[r²SCAN+rVV10] Hf0.59Ti0.23Zr0.1Al0.08O1.96 glass (remark: a learned potential made the glass): density = 7.552 g/cm^3, modulus of elasticity in tension = 148.658 GPa, average cation coordination number = 6.256, mean bond distance = 2.063 Å, E_form = -3.590 eV per atom
[r²SCAN+SOC] Ti-Rh compound TiRh5 (Cmmm): N(E) within ~0.2 eV of E_F = 1.021 states/eV per atom
[r²SCAN+U] K3PaNp2O9 (C2): minimum neptunium–oxygen bond distance d_min = 2.02 Å, minimum protactinium–oxygen bond distance d_min = 2.12 Å, minimum potassium–oxygen bond distance d_min = 2.93 Å
[GGA-PBEsol] Ga5As2Sb3 (R3m): lowest zone-center optical phonon frequency (negative if imaginary) = 34.33 cm-1